Simulation summary

SrSb3 (C2/m) by vdW-DF2 => heat of formation -0.44 eV per atom
KAcSiSe₄ (P2₁/m, monoclinic) by r2SCAN+rVV10 => heat of formation -1.52 eV per atom
Ba₂CaB₂Se₂S₄ (P-1, triclinic) by PET-OMAD-S (machine-learned potential) => heat of formation -1.32 eV per atom
SrCa₂Zn₂ (Cmmm, orthorhombic) by r2SCAN => heat of formation -0.19 eV per atom
MgGa (Pmma, orthorhombic) by r2SCAN => heat of formation -0.12 eV per atom; vs experimental value: MgGa (I41/a): formation enthalpy = -26 kJ/mol, or -0.13474 eV/atom (referred to solid Mg and solid Ga)
ordered In₀.₅Ga₀.₅As₀.₂₅Sb₀.₇₅ (R-3m, rhombohedral) by SevenNet-0 (machine-learned potential) => heat of formation -0.02 eV per atom
Li2CaMgAl2N4 (P21) by r2SCAN => heat of formation -1.15 eV per atom
InGeBi (Cm, monoclinic) by RPA@r2SCAN (remark: doubtful: it includes the strain energy of another functional's geometry) => heat of formation 0.26 eV per atom
AsS₇ (P1, triclinic) by r2SCAN+rVV10 => heat of formation -0.02 eV per atom
Nb2Mn3Si (R-3m) by r2SCAN+rVV10 => heat of formation -0.35 eV per atom
YSc₃Cu₄ (P4/mmm, tetragonal) by r2SCAN => heat of formation -0.24 eV per atom
Cu₉Cd₃SnAs₃S₁₃ (R3, rhombohedral) by r2SCAN => heat of formation -0.38 eV per atom